DFT results

DFT (r2SCAN) run on La-Ir-Sn compound LaIrSn5 (P4/mmm) finished: electrons per atom (filled shells, Sn 5s) = 1.5, band centre from the Fermi level (filled shells, Sn 5s) = -7.56 eV, electrons per atom (filled shells, Sn 5p) = 2.4, band centre from the Fermi level (filled shells, Sn 5p) = -3.56 eV
r2SCAN+rVV10 run on amorphous Si0.69P0.21Sr0.1O2.005 (remark: a learned potential made the glass; the cells have voids) finished: electronic dielectric constant = 2.32, static dielectric constant = 4.96
HISS run on Mo3Se3I (R-3), neutral Se_I, periodic cell with 28 atoms finished: density of states within about 0.4 eV of the Fermi level = 0.383 states/eV per atom
r2SCAN+rVV10 run on La4P3F (Cmmm) finished: electrons per atom (filled shells, F 2p) = 5.6, band centre from the Fermi level (filled shells, F 2p) = -7.13 eV
r2SCAN with HSE06 band edges run on double perovskite Ba2DySbO6, K_Ba, growth conditions most conducive to defect formation (remark: further charges may be stable) finished: formation energy with Fermi level at valence band top (charge +1) = 1.48 eV, formation energy with Fermi level at valence band top (charge 0) = 1.20 eV, formation energy with Fermi level at valence band top (charge -1) = 1.79 eV
DFT (r2SCAN) run on Zr6CoAs2 (zirconium cobalt arsenide) (P-62m), (10-10) surface, Zr-terminated, with As beneath finished: tensile surface stress averaged over directions = 0.0 N/m
hybrid DFT (HSE06) run on Ca3MnBr2Cl6 (C2/m) finished: sizes of the largest moments within atomic spheres (Mn) = 4.51 μB
DFT (r2SCAN) run on Mg-Ir-Pt compound Mg4IrPt3 (P4/mmm) (remark: metallic, and in good metals electrons carry most of the heat) finished: bulk over shear modulus = 2.40, longitudinal sound speed = 4.29 km/s, transverse sound speed = 2.22 km/s, mean sound speed = 2.49 km/s, Debye temperature = 299 K, minimum lattice thermal conductivity = 0.79 W/(m K)
DFT (r2SCAN) run on Ti-Cu-Zn compound Ti2CuZn3 (Pmm2) finished: field gradient Vzz (Cu) = 4.09 ×10²¹ V/m², field gradient's asymmetry (Cu) = 0.07, quadrupole coupling size (Cu) = 21.7 MHz, highest NQR line (Cu) = 10.9 MHz
DFT (r2SCAN) run on Zr-Ir-Sn compound Zr3Ir2Sn3 (P-62m) finished: interband ε2 (3 eV) = 18, interband ε2 (5 eV) = 11
DFT (r2SCAN) run on Ru2CoAl3 (Cmmm) finished: formation energy = -0.66 eV/atom
PET-OMat-S (machine-learned potential) run on Sc-Ta-Nb compound ScTa6Nb2 (P-3m1) finished: bulk modulus = 154 GPa
r2SCAN+SOC run on cubic double perovskite Ba2YBiO6, holes finished: Seebeck coefficient at 900 K (doping 1e+18 per cm³) = 856 μV/K, Seebeck coefficient at 900 K (doping 1e+19 per cm³) = 658 μV/K, Seebeck coefficient at 900 K (doping 1e+20 per cm³) = 460 μV/K, Seebeck coefficient at 900 K (doping 1e+21 per cm³) = 263 μV/K
hybrid DFT (HSE06) run on TiSi2-type RuAl2, V_Al finished: transition level above valence band (0/-1) = 0.00 eV, transition level below conduction band (0/-1) = 0.59 eV, transition level above valence band (-1/-2) = 0.00 eV, transition level below conduction band (-1/-2) = 0.59 eV, transition level above valence band (-2/-3) = 0.02 eV, transition level below conduction band (-2/-3) = 0.57 eV
hybrid DFT (HSE06) run on Sc-Ni-Al compound Sc3Ni2Al (P4/mmm) finished: bulk modulus = 100 GPa
DFT (r2SCAN) run on W-Mo-Ru compound WMo2Ru5 (Fmm2) finished: computed band gap with spin-orbit coupling = 0.00 eV